Computed values

At the vdW-DF3-opt1 level, SrGeSb2O8 [C2/m] shows a volume of the conventional unit cell (24 atoms) of 337.1 Å³ and a volume per atom of 14.05 Å³.
According to r²SCAN, hexagonal BaH2 [P63/mmc, #194] has a volume of the conventional unit cell of 102.9 Å³, a number of atoms in the cell of 6 and a volume per atom of 17.14 Å³.
At the r²SCAN level, orthorhombic Sr2Pt4Al3 [Cmce, #64] shows a volume of the conventional unit cell (36 atoms) of 684.7 Å³ and a volume per atom of 19.02 Å³.
According to PBE0, monoclinic Ba2SrIn2As2P2 [Cm, #8] has a volume of the conventional unit cell (18 atoms) of 526.3 Å³ and a volume per atom of 29.24 Å³.
According to r²SCAN, monoclinic K2CaSn2S4 [C2/m, #12] has a volume of the conventional unit cell (Z = 2) of 556.2 Å³.
According to GGA-PBE, triclinic CeCrTaO6 [P-1, #2] has a volume of the conventional unit cell of 237.4 Å³, a number of formula units Z of 2 and a volume per atom of 13.19 Å³.
At the r²SCAN level, rhombohedral ScGa(BO3)2 [R-3, #148] shows a volume of the conventional unit cell (hexagonal axes) of 278.7 Å³ and a number of atoms in the cell of 30.
At the r²SCAN level, Fe3NiB2 [Fmm2] shows a volume of the conventional unit cell of 215.9 Å³ and a number of atoms in the cell of 24.
According to PET-OMAD-S (machine-learned potential), pyrite-type PdSe2 has a volume of the conventional unit cell (Z = 4) of 232.7 Å³ and a volume per atom of 19.39 Å³.
At the WC level, cubic NbSi [P213, #198] shows a volume of the conventional unit cell of 126.4 Å³ and a number of formula units Z of 4.
At the SevenNet-l3i5 (machine-learned potential) level, tetragonal Fe3Pt2Co5 [P4/mmm, #123] shows a volume of the conventional unit cell of 121.1 Å³, a number of atoms in the cell of 10 and a volume per atom of 12.11 Å³.
At the r²SCAN level, cubic SrPb3 [Pm-3m, #221] shows a volume of the conventional unit cell of 125.5 Å³ and a number of atoms in the cell of 4.
According to r2SCAN0, orthorhombic BaSr23Zr4O32 [Cmmm, #65] has a volume of the conventional unit cell (120 atoms) of 2081 Å³.
At the PET-OMat-S (machine-learned potential) level, In6As2SbP3 [Cm] shows a volume of the conventional unit cell (Z = 2) of 590.3 Å³.
At the MEAM (force field) level, cubic Co [Fm-3m, #225] shows a volume of the conventional unit cell (4 atoms) of 44.23 Å³ and a volume per atom of 11.06 Å³.
At the r²SCAN level, tetragonal Rb2Cu2SeTe [P4mm, #99] shows a volume of the conventional unit cell of 162.9 Å³, a number of formula units Z of 1 and a volume per atom of 27.16 Å³.